DFT results

Q: What does LDA give for CoPt7 (Fm-3m)?
A: The unit-cell volume is 460.4 Å³ and the number of atoms in the cell is 32.

Task: estimate the PET-OMAD-S (machine-learned potential) result for In4Al3N4Sb3 (R3m).
Answer: unit-cell volume (hexagonal axes) 805.8 Å³, number of formula units Z 3 and volume per atom 19.19 Å³

Q: What does SevenNet-0 (machine-learned potential) give for In2Ga2AsN3 (Fmm2)?
A: The unit-cell volume (32 atoms) is 535.8 Å³.

Task: estimate the MACE-MPA-0 (machine-learned potential) result for intermetallic ScTiZr6 (P-6m2).
Answer: unit-cell volume 179.7 Å³ and number of formula units Z 1

Q: What does r2SCAN give for intermetallic FeIr (Pm-3m)?
A: The unit-cell volume is 26.74 Å³ and the number of atoms in the cell is 2.

Task: estimate the WC result for rock-salt ScN (Fm-3m).
Answer: unit-cell volume (8 atoms) 89.53 Å³

Q: What does PET-OMat-S+D3(BJ) (machine-learned potential) give for Sc2InN3 (P-3m1)?
A: The unit-cell volume (Z = 1) is 70.27 Å³.

Q: What does HSE06 give for yttrium zirconium oxide (Y4Zr3O12) (P1)?
A: The unit-cell volume (Z = 1) is 247.0 Å³ and the volume per atom is 13.00 Å³.

Q: What does HSE06 give for CaBiMgSbO6 (P2_1)?
A: The unit-cell volume is 245.4 Å³ and the number of formula units Z is 2.

Q: What does PBEsol give for body-centered cubic Ti?
A: The unit-cell volume is 32.91 Å³, the number of atoms in the cell is 2 and the volume per atom is 16.45 Å³.

Q: What does LDA give for Sn4Se3Te (Cmmm)?
A: The unit-cell volume is 428.5 Å³ and the number of formula units Z is 2.

Task: estimate the PBEsol result for GaBN2 (P-4m2).
Answer: unit-cell volume 33.43 Å³ and number of formula units Z 1

Q: What does r2SCAN give for CaCu5-type YCu5 (P6/mmm)?
A: The unit-cell volume (Z = 1) is 87.24 Å³.

Task: estimate the r²SCAN+rVV10 result for Cs2HfI4Br2 (Imm2).
Answer: unit-cell volume 733.5 Å³ and number of atoms in the cell 18

Q: What does r2SCAN give for silver scandium tin sulfide (AgScSnS3) (Cmcm)?
A: The unit-cell volume is 540.5 Å³ and the number of atoms in the cell is 24.

Task: estimate the PET-MAD-S 1.6 (machine-learned potential) result for ordered Hf1.5Ti0.5Pd (P4mm).
Answer: unit-cell volume 110.8 Å³, number of atoms in the cell 6 and volume per atom 18.46 Å³

Q: What does r2SCAN give for La6TaO12 (R-3)?
A: The unit-cell volume (hexagonal axes) is 916.0 Å³ and the number of formula units Z is 3.

Task: estimate the r²SCAN+rVV10 result for La6P3OS2 (C2/m).
Answer: unit-cell volume 599.3 Å³ and number of atoms in the cell 24

Task: estimate the CHGNet 0.3.0+D3(BJ) (machine-learned potential) result for zinc-blende CdTe (F-43m).
Answer: unit-cell volume 277.3 Å³ and number of formula units Z 4

Task: estimate the r²SCAN+rVV10 result for zinc oxide (ZnO) (P4_2/mnm).
Answer: unit-cell volume 97.76 Å³ and number of atoms in the cell 8

Task: estimate the HSE06 result for calcium hafnium lead oxide (CaHfPb2O6) (F-43m).
Answer: unit-cell volume (Z = 4) 567.9 Å³

Q: What does rev-vdW-DF2 give for TiTeSe (P3m1)?
A: The unit-cell volume is 148.4 Å³ and the number of atoms in the cell is 6.

Task: estimate the r2SCAN result for ScCo2Ge (Fm-3m).
Answer: unit-cell volume 210.6 Å³ and number of formula units Z 4

Q: What does r2SCAN give for Ni-lizardite (Ni3Si2O5(OH)4)?
A: The unit-cell volume (Z = 1) is 176.2 Å³.